DFT results

Within r2SCAN, YMoN2 (Pnma) is found to have a rigidity modulus of 148 GPa and a tensile modulus of 364 GPa.